First-principles data

* tetragonal Pb2HfNbO6 (space group P4/mmm): SevenNet-0 (machine-learned potential) cell volume (Z = 1) 141.5 Å³, volume per atom 14.15 Å³
* Na2S (space group Amm2): r2SCAN unit cell volume (Z = 14) 884.5 Å³
* monoclinic Pd6Cu2Zn (space group C2/m): r2SCAN unit cell volume 252.4 Å³, number of atoms in the cell 18
* tetragonal Au5AgSi (space group P4/mmm): PET-OMAD-S (machine-learned potential) cell volume V 119.4 Å³, number of atoms in the cell 7
* monoclinic Sc2GeSiO7 (space group Cm): PBEsol cell volume (Z = 2) 261.9 Å³
* monoclinic ordered GaTe0.25Se0.25S0.5 (space group Pm): r²SCAN+D3(BJ)-ATM cell volume V (8 atoms) 200.2 Å³
* cubic Ta3Te (space group Pm-3n): LDA cell volume V (8 atoms) 140.3 Å³
* monoclinic C2H6Zn (space group P2_1/c): rVV10 cell volume V 174.1 Å³, number of atoms in the cell 18